DFT results

[r2SCAN shifted to the HSE06 gap] Bi10O12(SeO4)3 (C2): refractive index at 589 nm (perpendicular to the ab plane) = 2.18, refractive index at 589 nm (along b) = 2.23, refractive index at 589 nm (along a) = 2.26
[r2SCAN] Y3Ni3Ga8(51-2) (Cm), NM calculation: surface energy = 1.19 J/m2
[HSE06] bixbyite indium(III) oxide, Vac_O–Mg_In complex: net spin moment (charge +2) = 1 μB, net spin moment (charge +1) = 0 μB
[r2SCAN] Ti5Al2C2N (R-3m): volume = 12.9 Å³/atom
[r2SCAN] K7NaSn2Ge6 (Pa-3): net magnetic moment = 0.00 μB/atom
[HSE06] ZnGaON (P3m1): theoretical band gap = 0.96 eV
[r2SCAN+U] Ba6PuO8 (Fm-3m): sizes of spin moments (with spin-orbit coupling, Pu) = 3.41 μB, net spin moment (with spin-orbit coupling) = 3.84 μB per formula unit
[r2SCAN+U and HSE06] CoSO4 (Cmcm): strongest infrared line = 1002 cm-1, strongest infrared line's intensity = 1262 km/mol, total infrared intensity = 4141 km/mol, highest polar longitudinal frequency = 1254 cm-1
[r2SCAN] CsPb2F7 (Cmmm): theoretical band gap = 0.00 eV
[r2SCAN+U+rVV10] CsCuMnCl5 (C2/c): mean electron effective mass = 1.90 m_e
[r2SCAN] Pb2HoAl3O8 (Pn-3m) (remark: has imaginary modes; without LO-TO splitting): highest zone-center phonon frequency = 1007 cm-1
[r2SCAN+U] SrVO3 (Cmcm): electrons per atom (filled shells, V 3d) = 3.0, band centre from the valence band top (filled shells, V 3d) = -3.50 eV, electrons per atom (filled shells, O 2p) = 5.0, band centre from the valence band top (filled shells, O 2p) = -3.81 eV